First-principles data

Formula, Space group, Method, Result
ordered ZrSe1.5S0.5, "Pmn2_1, No. 31", DFT-HSE06, theoretical layer band gap 1.25 eV
KNbH2Cl8, "P-1, No. 2", r2SCAN+rVV10, theoretical layer band gap 2.71 eV; theoretical layer least direct gap 2.74 eV
VPS4, "C2/m, No. 12", DFT-HSE06, theoretical layer band gap 1.05 eV
Nb5S8, "C2/m, No. 12", r2SCAN+rVV10, theoretical layer band gap 0.00 eV
Bi2IrS4Br, "C2/m, No. 12", r2SCAN+rVV10, theoretical layer band gap 1.00 eV; theoretical layer least direct gap 1.07 eV; theoretical layer band gap with spin-orbit coupling 0.85 eV
AuNbS3, "P2_1/m, No. 11", r2SCAN+rVV10, theoretical layer band gap 0.37 eV; theoretical layer least direct gap 0.55 eV; theoretical layer band gap with spin-orbit coupling 0.36 eV
US2I2, "C2/m, No. 12", DFT-HSE06, theoretical layer band gap 2.70 eV
AuAsSe, Cm, DFT-HSE06, theoretical layer band gap 1.18 eV
K2Ti(OH)6, R-3, DFT-HSE06, theoretical layer band gap 5.59 eV
C4H4ILiO5, "P2_1/c, No. 14", DFT-HSE06, theoretical layer band gap 3.85 eV
Sb3AsS6, "Cmc2_1, No. 36", DFT-HSE06, theoretical layer band gap 2.56 eV
C7H7AgO3S, "P2_1/c, No. 14", DFT-HSE06, theoretical layer band gap 4.76 eV